Simulation summary

PBEsol+DMFT run on LaFeCoAsN (Cmc21) finished: Sommerfeld coefficient γ = 26.685 mJ/(mol K²)
r²SCAN run on YScMgAg (P4mm) finished: E_above_hull = 45 meV atom⁻¹, E_coh per atom = 3.35 eV/atom, Fermi-level density of states = 0.90 per eV per atom, unenhanced Sommerfeld coefficient γ = 8.44 mJ/(mol K²), ρ = 4.69 g/cm^3
PBEsol+DMFT run on V7Zn (I4/mmm) finished: Sommerfeld coefficient γ = 36.000 mJ/(mol K²)
r²SCAN run on V3Al (P4/mmm) finished: E_above_hull = 63 meV atom⁻¹, E_coh per atom = 4.62 eV/atom, Fermi-level density of states = 0.41 per eV per atom, unenhanced Sommerfeld coefficient γ = 3.84 mJ/(mol K²), ρ = 5.26 g/cm^3
PBEsol+DMFT run on monoclinic Ta4VB6 (P2/m, #10) finished: Sommerfeld coefficient γ = 10.30 mJ/(mol K²)
r²SCAN run on cubic NbNiIn (F-43m, #216) finished: phonon entropy Sph(50 K) = 6.3 J/(mol K), phonon entropy Sph(100 K) = 27.0 J/(mol K), phonon entropy Sph(200 K) = 65.4 J/(mol K), phonon entropy Sph(298 K) = 92.1 J/(mol K), phonon entropy Sph(600 K) = 142.5 J/(mol K), phonon entropy Sph(1000 K) = 180.3 J/(mol K)
r²SCAN run on trigonal W2CoNiP4 (P-3m1, #164) finished: E_above_hull = 0.0 meV atom⁻¹, E_coh per atom = 5.37 eV/atom, Fermi-level density of states = 0.34 per eV per atom, unenhanced Sommerfeld coefficient γ = 6.32 mJ/(mol K²), ρ = 9.56 g/cm^3, energy of formation including the spin-orbit interaction = -0.490 eV/atom
PBEsol+DMFT run on orthorhombic TaCo2B2 (Fmmm, #69) finished: Sommerfeld coefficient γ = 7.510 mJ/(mol K²)
r2SCAN, harmonic run on orthorhombic Sc7ZrV7O28(CO4) (Fmm2, #42) finished: upper edge divided by lower edge of the lowest-frequency gap in the r2SCAN phonon spectrum (set to 1 without a gap) = 1.14, E_ZPE (r2SCAN) = 77.9 meV atom⁻¹, lattice vibrational entropy (r2SCAN, T = 298 K) = 835 J/(mol K)
r²SCAN run on tetragonal Ti2Mn5FeB2 (P4/mbm, #127) finished: E_above_hull = 94 meV atom⁻¹, E_coh per atom = 4.55 eV/atom, Fermi-level density of states = 0.39 per eV per atom, unenhanced Sommerfeld coefficient γ = 9.2 mJ/(mol K²), ρ = 6.33 g/cm^3
r2SCAN, harmonic run on cubic V3Co2PN (Fd-3m, #227) finished: upper edge divided by lower edge of the lowest-frequency gap in the r2SCAN phonon spectrum (set to 1 without a gap) = 1.1, E_ZPE (r2SCAN) = 56.8 meV atom⁻¹, lattice vibrational entropy (r2SCAN, T = 298 K) = 140.0 J/(mol K), volumetric heat capacity at 298 K in the harmonic approximation (r2SCAN) = 3.25 MJ/(m³·K)
r²SCAN run on cubic Y12MgCu6 (Im-3, #204) finished: E_above_hull = 17 meV atom⁻¹, E_coh per atom = 4.07 eV/atom, Fermi-level density of states = 0.54 per eV per atom, unenhanced Sommerfeld coefficient γ = 24.3 mJ/(mol K²), ρ = 5.00 g/cm^3